First-principles data

At the r2SCAN meta-GGA level, BaMgAuSn2 [No. 119] shows a resistivity times mean free path along worst axis of 27.5 ×10⁻¹⁶ Ω m². At the r2SCAN meta-GGA level, MoSi [No. 63] shows a resistivity times mean free path along worst axis of 22.2 ×10⁻¹⁶ Ω m². According to r2SCAN meta-GGA, GaTi4N2S [No. 187] has a resistivity times mean free path along worst axis of 29.8 ×10⁻¹⁶ Ω m². According to r2SCAN meta-GGA, LaCu2Si2 [No. 139] has a resistivity times mean free path along worst axis of 16.4 ×10⁻¹⁶ Ω m². At the r2SCAN meta-GGA level, Y3AgGa2 [P4/mmm] shows a resistivity times mean free path along worst axis of 25.5 ×10⁻¹⁶ Ω m². At the r2SCAN meta-GGA level, CoNi6Rh [P4/mmm] shows a resistivity times mean free path along worst axis of 7.96 ×10⁻¹⁶ Ω m² and a spin polarisation of current of 47 %. At the r2SCAN meta-GGA level, Y2Cu4Zn5 [No. 71] shows a resistivity times mean free path along worst axis of 20.4 ×10⁻¹⁶ Ω m². At the r2SCAN meta-GGA level, Pt4GaGe [No. 123] shows a resistivity times mean free path along worst axis of 18.0 ×10⁻¹⁶ Ω m². At the r2SCAN meta-GGA level, Sc2MgPt4Zn [No. 166] shows a resistivity times mean free path along worst axis of 8.84 ×10⁻¹⁶ Ω m². According to r2SCAN meta-GGA, RhPt2Zn [P4/mmm] has a resistivity times mean free path along worst axis of 25.4 ×10⁻¹⁶ Ω m². According to r2SCAN meta-GGA, TaAu [P4/nmm] has a resistivity times mean free path along worst axis of 14.6 ×10⁻¹⁶ Ω m². At the r2SCAN meta-GGA level, AgGaAl4 [No. 13] shows a resistivity times mean free path along worst axis of 10.9 ×10⁻¹⁶ Ω m². According to r2SCAN meta-GGA, Ca2YSc [No. 99] has a resistivity times mean free path along worst axis of 64.1 ×10⁻¹⁶ Ω m² and a spin polarisation of current of -30 %. At the r2SCAN meta-GGA level, Sc2Zr3Ni2 [C2/m] shows a resistivity times mean free path along worst axis of 26.9 ×10⁻¹⁶ Ω m². According to r2SCAN meta-GGA, CrFe2Rh2 [No. 15] has a resistivity times mean free path along worst axis of 19.0 ×10⁻¹⁶ Ω m² and a spin polarisation of current of 47 %. At the r2SCAN meta-GGA level, LaRh3P2 [No. 12] shows a resistivity times mean free path along worst axis of 70.7 ×10⁻¹⁶ Ω m². At the r2SCAN meta-GGA level, Sc5Zn [C2/m] shows a resistivity times mean free path along worst axis of 60.8 ×10⁻¹⁶ Ω m². According to r2SCAN meta-GGA, Sm-type Y has a resistivity times mean free path along worst axis of 77.9 ×10⁻¹⁶ Ω m². According to r2SCAN meta-GGA, CoNi3 [No. 139] has a resistivity times mean free path along worst axis of 9.27 ×10⁻¹⁶ Ω m² and a spin polarisation of current of 52 %. At the r2SCAN meta-GGA level, MgRhGa [I4mm] shows a resistivity times mean free path along worst axis of 13.7 ×10⁻¹⁶ Ω m² and a spin polarisation of current of 30 %. According to r2SCAN meta-GGA, La2Ga3Si [No. 25] has a resistivity times mean free path along worst axis of 27.5 ×10⁻¹⁶ Ω m². At the r2SCAN meta-GGA level, Nb5Ge3C [No. 193] shows a resistivity times mean free path along worst axis of 30.0 ×10⁻¹⁶ Ω m². According to r2SCAN meta-GGA, Mo2FeB2 [Immm] has a resistivity times mean free path along worst axis of 18.7 ×10⁻¹⁶ Ω m². At the r2SCAN meta-GGA level, Y3Co7Ni2 [No. 166] shows a resistivity times mean free path along worst axis of 15.7 ×10⁻¹⁶ Ω m² and a spin polarisation of current of 44 %. At the r2SCAN meta-GGA level, Nb2RhZn [Pmmm] shows a resistivity times mean free path along worst axis of 10.4 ×10⁻¹⁶ Ω m². According to r2SCAN meta-GGA, Fe3Pt4Zn [No. 47] has a resistivity times mean free path along worst axis of 27.0 ×10⁻¹⁶ Ω m². According to r2SCAN meta-GGA, FeNiPt6 [P4/mmm] has a resistivity times mean free path along worst axis of 8.27 ×10⁻¹⁶ Ω m² and a spin polarisation of current of 36 %. At the r2SCAN meta-GGA level, CaY2Au [No. 63] shows a resistivity times mean free path along worst axis of 40.9 ×10⁻¹⁶ Ω m² and a spin polarisation of current of -27 %. According to r2SCAN meta-GGA, Co2Ni5Pd4 [No. 12] has a resistivity times mean free path along worst axis of 9.87 ×10⁻¹⁶ Ω m² and a spin polarisation of current of 55 %. At the r2SCAN meta-GGA level, SrPd2Au10 [No. 69] shows a resistivity times mean free path along worst axis of 20.5 ×10⁻¹⁶ Ω m². At the r2SCAN meta-GGA level, CaPd3Pt2 [P6/mmm] shows a resistivity times mean free path along worst axis of 13.7 ×10⁻¹⁶ Ω m². According to r2SCAN meta-GGA, CoNi2Pt [No. 123] has a resistivity times mean free path along worst axis of 6.95 ×10⁻¹⁶ Ω m² and a spin polarisation of current of 42 %.